According to DFT (r2SCAN), monoclinic NaP4N7 (space group C2/c, No. 15) has a specific heat at constant volume at 298 K of 0.685 J/g·K.
According to r2SCAN with spin–orbit coupling, hole carriers in monoclinic BaSc2Si3O10 (space group P2_1/m, No. 11) (remark: The holes are so heavy that they may hop rather than move in bands, which the calculation assumes) has a S (900 K, doping 1e+18 cm⁻³) of 818 μV/K, a S (900 K, doping 1e+19 cm⁻³) of 620 μV/K, a S (900 K, doping 1e+20 cm⁻³) of 422 μV/K and a S (900 K, doping 1e+21 cm⁻³) of 225 μV/K.
According to DFT (r2SCAN), monoclinic Hf4GeSb7 (space group Pm, No. 6) has a rigidity modulus of 58.8 GPa, a tensile modulus of 146 GPa, a ν of 0.25, a ρ_calc of 9.82 g/cm^3, an incompressibility K of 96.0 GPa and a universal elastic anisotropy (AU) of 0.29.
At the DFT (LDA) level, orthorhombic MgRuAl (space group Amm2, No. 38) shows an average DOS within approximately ±0.2 eV of the Fermi level of 0.393 states/eV per atom.
At the r2SCAN with spin–orbit coupling level, (NH4)4Rh(NO3)Cl6 (space group R32) shows a spin-orbit-induced spin splitting in the valence band of 14 meV, a coefficient α of the SOC-induced valence-band spin splitting of 0.07 eV Å and an energy separation of the spin-split conduction bands of 0.00 meV.
At the r2SCAN with spin–orbit coupling level, RaSr3Cl8 (space group I4/mmm) shows a spin-orbit-induced spin splitting in the valence band of 0.00 meV, a coefficient α of the SOC-induced valence-band spin splitting of 0.00 eV Å, an energy separation of the spin-split conduction bands of 0.00 meV and a CB spin-splitting coefficient α of 0.00 eV Å.
At the DFT (r2SCAN) level, orthorhombic Mn2Sn (space group Pnma, No. 62) shows a maximum local spin magnetic moment μ_spin within a sphere of 3.85 Bohr magnetons and a ΔE (lowest non-altermagnetic order minus lowest altermagnetic order) of -34 meV per magnetic atom.
At the DFT (r2SCAN) level, Cu3NbSeS3 (space group R3m) shows an rms displacement of S along c at 298 K of 0.101 Å and a root-mean-square displacement of sulfur perpendicular to the c axis at 298 K of 0.097 Å.
At the DFT (r2SCAN) level, cubic Fe7Al (space group Im-3m, No. 229) shows an average volume per atom of 11.9 Å3/atom.
According to DFT (r2SCAN), monoclinic Y10Ge3Se7 (space group C2/m, No. 12) has an Y 4d partial density of states at the Fermi level per eV per Y atom of 0.53, a Ge 4s partial density of states at the Fermi level per eV per Ge atom of 0.003, a Ge 4p partial density of states at the Fermi level per eV per Ge atom of 0.14 and a Se 4p partial density of states at the Fermi level per eV per Se atom of 0.060.
According to DFT (r2SCAN), Y5RuRh4 (space group P4/mmm) has a bulk modulus B of 118 GPa.
According to MACE-MPA-0 (machine-learned potential), monoclinic Fe2PdNi6 (space group C2/m, No. 12) has a G_Hill of 88.04 GPa, a polycrystalline Young's modulus (Hill) of 229.9 GPa, a Voigt-Reuss-Hill Poisson ratio ν_VRH of 0.306, an aggregate compressional wave velocity VP of 5.920 km s⁻¹, a transverse wave speed cT in a polycrystalline solid of 3.132 km s⁻¹ and a Debye temperature from elastic constants of 458.8 K.
At the r2SCAN+rVV10 shifted to the HSE06 gap level, orthorhombic BaGdCuTeSe2 (space group Cmcm, No. 63) shows a theoretical absorption onset relative to the band gap of 0.78 eV, an energy at which direct absorption first reaches 10 per micrometre of 3.07 eV, a 589 nm absorption coefficient due to k-conserving transitions of 0.35 per μm and a limiting efficiency of a 0.5-micrometre-thick solar cell based on the direct absorption spectrum of 12.5 %.
According to DFT (r2SCAN), monoclinic Ca2PdZn2 (space group C2/c, No. 15) has a first-neighbor distance r(Pd–Zn) of 2.56 Å and a first-neighbor distance r(Ca–Zn) of 3.07 Å.
According to DFT (r2SCAN), tetragonal HfCuP2 (space group P4/nmm, No. 129) has a ρλ product along the least favorable axis of 40.5 ×10⁻¹⁶ Ω m².
At the r2SCAN+rVV10 level, Fm-3m CoSi2(111) on Fm-3m VH2(111) shows a separation work of 2.09 J m-2, a minimum distance across the interface d_min of 1.78 Å and a Φ(film) − Φ(substrate) of 0.580 eV.
At the hybrid DFT (HSE06) level, monoclinic Bi6ZrO8(PO4)2 (space group C2, No. 5) shows a theoretical lowest direct bandgap of 4.08 eV, a theoretical SOC-corrected band gap of 3.76 eV and a theoretical lowest direct energy gap with spin–orbit effects of 3.77 eV.
At the DFT (r2SCAN) level, trigonal Cs2Ge4O7 (space group P-3m1, No. 164) shows an E_hull of 0.0 meV/atom, a cohesive energy of the solid of 4.59 eV/atom and a ρ_calc of 4.55 g/cm^3.
At the hybrid DFT (HSE06) level, a (1 1 0) slab of triclinic ordered In0.25Ga1.75O3 (space group P-1, No. 2) (terminated by 3 O, with InGa3O5 beneath, from the bulk band edges) shows an E_vac − E_VBM of 7.85 eV.
According to r2SCAN shifted to the HSE06 gap, Ca3RhO6 (space group R-3) has an ordinary refractive index at 589 nm of 3.36 and a refractive index along the c axis at 589 nm of 3.15.
At the r2SCAN+rVV10 level, rhombohedral Mn3PtS8 (space group R-3m, No. 166) (300 K) shows a frequency ω at which the normalized cumulative κL reaches 50% of 61 cm-1 and a frequency ω at which the normalized cumulative κL reaches 90% of 116 cm-1.
According to SevenNet-0 (machine-learned potential), monoclinic RhPt5 (space group C2/m, No. 12) (uniaxially strained by +3.6% along [100]) has a lowest Γ-point phonon frequency excluding acoustic modes (imaginary reported as negative) of 40.98 cm-1.
According to DFT (r2SCAN), tetragonal La2Cu4Ga3Sn (space group P-4m2, No. 115) has a second-order elastic constant C11 of 161 GPa, a second-order elastic constant C12 of 38.5 GPa, a second-order elastic constant C13 of 71.1 GPa, a second-order elastic constant C33 of 138 GPa, a second-order elastic constant C44 of 46.0 GPa and a second-order elastic constant C66 of 36.9 GPa.
At the DFT (r2SCAN) level, trigonal Na2LiRhH6 (space group P-3m1, No. 164) shows a lowest Γ-point phonon frequency excluding acoustic modes (imaginary reported as negative) of 135.0 cm-1.